| Formula | Symmetry | Case | Theory | Remark | Result |
|---|---|---|---|---|---|
| KCeZnSe3 (potassium cerium zinc selenide) | Cmcm, #63 | - | HSE | - | computed least direct gap 3.05 eV |
| HfBi | P213 | - | r²SCAN | - | interband ε2 (0.5 eV) 27; interband ε2 (0.75 eV) 20; interband ε2 (1 eV) 19; interband ε2 (1.25 eV) 22; interband ε2 (1.5 eV) 21; interband ε2 (2 eV) 19 |
| Fe5O8 (iron oxide) | C2/m, #12 | (1 0 0) slab, outermost layer Fe, subsurface 2 O, from the bulk band edges | r²SCAN | - | surface ionization energy 4.91 eV |
| Sc0.5In0.5NbO4 | P2/c, #13 | disordered solid solution | r²SCAN | - | mean nearest neighbour distances (Sc–O) 2.13 Å; mean nearest neighbour distances (In–O) 2.17 Å |
| intermetallic TiAgZnCd | P4mm, #99 | at the lattice parameters of TiAgZnIn | GAM | - | computed band gap 0.00 eV |
| Ag2BeSiS4 | I-4 | at 300 K | r²SCAN | - | lattice thermal conductivity 1.4 W/(m K); isotopically pure lattice thermal conductivity 1.4 W/(m K); lattice thermal conductivity in 100 nm grains 1.2 W/(m K); lattice thermal diffusivity 0.76 mm²/s; isochoric heat capacity 1.85 MJ/(m³ K); heat capacity weighted anharmonic linewidth percent of frequency 3.7 |
| intermetallic Ti2V2Mo3 | C2/m, #12 | - | r²SCAN | - | plasma frequency 3.64 eV; rms Fermi velocity 2.90 ×10⁵ m/s; resistivity times mean free path 11.9 ×10⁻¹⁶ Ω m²; lowest plasma frequency 2.92 eV; highest plasma frequency 4.46 eV; resistivity times mean free path along best axis 8.03 ×10⁻¹⁶ Ω m² |
| Sr9Bi3N2 (strontium bismuth nitride) | P-3m1, #164 | - | r2SCAN+rVV10 | - | interband ε2 (3 eV) 11; interband ε2 (5 eV) 6.7 |
| YbAsO4 (ytterbium orthoarsenate) | I4_1/amd, #141 | T = 300 K | r²SCAN | - | frequency below which heat is carried in 100 nm grains (50%) 80 cm-1; frequency below which heat is carried in 100 nm grains (90%) 224 cm-1 |
| Fe2MoAl | Fm-3m | - | r²SCAN | - | colour CIELAB (L*) 79; colour CIELAB (a*) 2; colour CIELAB (b*) -3; colour CIELAB (C*) 4 |
| YPt3Si2 (yttrium platinum silicide) | C2/m, #12 | - | r²SCAN | - | resistivity times mean free path along worst axis 37.4 ×10⁻¹⁶ Ω m² |
| Al2O3 (aluminum(III) oxide) | Pbcn, #60 | Al-site Dy | r2SCAN with HSE06 band edges | - | unpaired electrons outside 4f shells (charge +1) 1; unpaired electrons outside 4f shells (charge 0) 0.00 |
| Sr3Pd2Ag2Ge4 (strontium palladium silver germanide) | Immm, #71 | - | r²SCAN | - | absorption of a small sphere in water (400 to 700 nm) 27 μm²/μm³; absorption of a small sphere in water (700 to 1350 nm) 11 μm²/μm³ |
| Pb2TiRuO6 (lead titanium ruthenium oxide) | P4/mmm, #123 | - | TPSS | - | net magnetic moment 0.16 μB/atom |
| P6322 Ni3N(0001) on F-43m BP(110) | - | - | r2SCAN+rVV10 with HSE06 band edges | this method failed a lab check: a barrier's change between two metals on one substrate | electron barrier 1.32 eV; hole barrier 0.63 eV |
| NbTa3 | P42/mmc | - | HSE | - | computed band gap 0.00 eV |